Computed values

We ran r2SCAN+rVV10 on La4RhPTe2 (space group P2/m) and found that its volume is 30.5 A^3/atom. We ran r2SCAN on MgZn2-type TbTc2 and found that its volume is 18.3 A^3/atom. We ran HSE06 on a (110) slab of AlGa7P8 (space group No. 216) (terminated by Ga4P4 over Ga3AlP4, from the bulk band edges) and found that its conduction band minimum below the vacuum level is 3.56 eV. When zincblende CdSe (space group No. 216) is calculated with HSEsol, the shear modulus (isotropic average) is 17.0 GPa, the isotropic Young's modulus is 46.2 GPa, the isotropic Poisson's ratio is 0.361, the elastic stiffness constant C11 is 68.3 GPa, the elastic stiffness constant C12 is 48.8 GPa and the elastic stiffness constant C13 is 48.8 GPa. In the lab, CdSe (F-43m) shows a Young's modulus of 53 GPa (film, on GaSb (211)B substrate, nanoindentation). In the lab, CdSe (P63mc) shows a shear modulus of 15 GPa (polycrystal, 298 K) and a Poisson's ratio of 0.37. When hole-type charge carriers in O6Se2Sn (space group No. 14) is calculated with HSE06 with spin–orbit coupling, the maximum S²σ/τ at 300 K is 7.7 ×10¹⁰ W/(m K² s), the maximum S²σ/τ at 600 K is 15 ×10¹⁰ W/(m K² s) and the maximum S²σ/τ at 900 K is 20 ×10¹⁰ W/(m K² s). We ran r2SCAN+rVV10 on AgSn2SbSe4 (space group P2/m) and found that its computed energy gap including spin-orbit interaction is 0.00 eV. We ran r2SCAN+U shifted to the HSE06 gap on MgO20Ti11 (space group No. 8) and found that its zero-frequency electronic refractive index is 2.34, its ion-clamped dielectric constant is 5.49, its refractive index n (λ = 589 nm) is 2.23, its birefringence in the long-wavelength limit is 0.165, its birefringence at a wavelength of 589 nm is 1.023 and its energy at which direct absorption first reaches 1 per micrometre is 1.54 eV. When Sr6ZnFe2WO14 (space group C2) is calculated with r2SCAN+U, the formation energy per atom is -2.58 eV atom⁻¹. When F8Hg2KZn (space group No. 2) is calculated with r2SCAN, the computed band gap in the semiconducting spin channel is 2.68 eV. When C22H14Cl2F4N6O2Zn (space group No. 5) is calculated with r2SCAN+rVV10 shifted to the HSE06 gap, the energy at which direct absorption first reaches 1 per micrometre is 3.33 eV, the computed E_onset − Eg is 0.03 eV, the energy at which direct absorption first reaches 10 per micrometre is 3.57 eV, the α_dir(589 nm) is 0.00 per μm and the theoretical maximum power conversion efficiency of a 0.5 μm thick solar cell from direct absorption is 2.0 %. When AuCo2Ti2 (space group No. 127) is calculated with r2SCAN, the elastic shear modulus is 76.3 GPa, the elastic modulus is 198 GPa, the Poisson's ratio is 0.30, the crystallographic density Dx is 9.92 g cm⁻³, the bulk modulus (K) is 161 GPa and the universal anisotropy index (5G_V/GR + KV/KR − 6) is 0.13. We ran r2SCAN+rVV10 on C26H30N4S4 (space group No. 2) and found that its volume is 9.4 A^3/atom.